Simulation summary

| Crystal | Space group | Functional | Current-weighted electron mean free path at 300 K [nm] | Current polarization (j_maj − j_min)/(j_maj + j_min) [%] |
|---|---|---|---|---|
| FeNi3 | C2/m | DFT (PBEsol) | 63 | 91 |